Compound, Space group, System, Theory, Result
CuPO4, "C2/c, monoclinic", -, hybrid DFT (HSE06), computed energy gap 2.27 eV
CsBr, -, "slab model of the (10-10) surface, about 13 Å thick, with Rb for the outermost Cs", HSEsol, "computed direct gap E_g,dir 4.977 eV"
CuPt-ordered InAs0.5P0.5, "R3m, rhombohedral", -, GW (G0W0@r2SCAN), computed minimum direct energy gap 0.84 eV; quasiparticle renormalization factor Z at the VBM 0.75; quasiparticle weight at the conduction band minimum 0.77; computed SOC-corrected band gap 0.76 eV; computed minimum vertical band gap in the presence of SOC 0.76 eV
C6H12MgO14P2, "P-1, triclinic", conduction-band electrons, r2SCAN with spin–orbit coupling, absolute Seebeck coefficient S(T = 900 K) at doping level N = 1e+18 cm⁻³ -742 μV K⁻¹; absolute Seebeck coefficient S(T = 900 K) at doping level N = 1e+19 cm⁻³ -543 μV K⁻¹; absolute Seebeck coefficient S(T = 900 K) at doping level N = 1e+20 cm⁻³ -344 μV K⁻¹; absolute Seebeck coefficient S(T = 900 K) at doping level N = 1e+21 cm⁻³ -138 μV K⁻¹